* melt-quenched amorphous Se75Ge20Ga5: r2SCAN+rVV10 (remark: a learned potential made the glass; this method failed its lab check; its conductivities tend to be low) diffuson thermal conductivity (Allen-Feldman) at 300 K 0.143 W/(m K), thermal diffusivity at 300 K 0.111 mm²/s
* La326 (I4/mmm), under biaxial strain of +2.4% in the (001) plane, other dimensions fixed: PBEsol+DMFT maximum long-time d-shell magnetic moment in the paramagnetic phase 1.465 μB, highest instantaneous on-site magnetic moment of the d electrons 1.645 μB
* PrSeBr (P21/c): HSE06, without spin-orbit coupling (remark: 4f levels left out) calculated photodiode band gap 2.97 eV
* RbCeCl5 (C2/c): r2SCAN+rVV10 shifted to the HSE06 gap zero-frequency electronic refractive index 1.84, high-frequency dielectric constant 3.38, n at 589 nm 1.93, Δn(λ → ∞) 0.135, optical birefringence at 589 nm 0.172, Vd 9.8
* La2Ni3ZnSb4 (P-4m2), uniaxial strain ε = +1% along [110]: AM05 (remark: doubtful: the average over energy may be far from the value at the Fermi level itself, and can even change the other way) DOS near EF (about ±0.2 eV) 0.402 states/eV per atom
* P63/mmc WSe2(0001) on F-43m BeSe(110): r2SCAN+rVV10 interface separation energy 0.232 J/m^2, closest atomic contact across the interface 3.49 Å, potential step due to the interface dipole 0.0352 eV
* Nd4AlSe3 (I4/mmm): r2SCAN+rVV10 elongation of the Wulff shape 1.01, equilibrium morphology flatness 1, area-averaged γ of the equilibrium crystal shape (ECS) 0.80 J/m^2, E_form (5 nm NP) -1.523 eV per atom, equilibrium crystal shape (ECS) sphericity Ψ 0.81, area fraction of {001} facets in the Wulff shape 32.2 %
* Li4CuTaO6 (C2): r2SCAN meta-GGA formation energy relative to the convex hull 34 meV/atom, cohesive energy (E_coh) 5.13 eV per atom, ρ 5.65 g cm⁻³, heat of formation with spin-orbit effects included -2.199 eV per atom
* CrSnO4 (Cmmm), (110) surface, ending in O over Cr and, on the other side, ending in O over Sn: r2SCAN meta-GGA surface energy averaged over both terminations 1.27 J/m^2, average isotropic surface stress (positive = tensile) 1.5 N/m
* Sr5Pd2Ag (I4/mcm): r2SCAN meta-GGA electron population outside the atomic regions per formula unit 0.08
* CaYMg14 (P4/mmm): r2SCAN meta-GGA density of states at the Fermi level 0.37 per eV per atom
* Rb2YInCl6 (P21/c): HSE06 hybrid DFT calculated minimum direct energy gap 4.32 eV, calculated Eg^SOC 4.28 eV
* melt-quenched amorphous O66.67Zr33.33, platinum-for-zirconium substitution: HSE06 hybrid DFT (remark: this method failed its lab check; a learned potential made the glass) standard deviation of the (-2/-4) trap level above EV among sites 0.31 eV
* Ru4Rh5 (R-3m): r2SCAN meta-GGA calculated band-gap energy 0.0 eV
* V4Be2C5 (R-3m): r2SCAN meta-GGA ρ 5.04 g cm⁻³, ΔE vs. competing phases 123 meV/atom, cohesive energy (E_coh) 6.25 eV per atom, N(EF) 0.37 per eV per atom
* Ga2Sn2Bi (P4/mbm): r2SCAN meta-GGA lattice parameter a 8.697 Å, unit-cell edge length c 3.321 Å, ρ 7.746 g cm⁻³, mean nearest-neighbour (NN) spacing 3.077 Å, min. internuclear distance 3.033 Å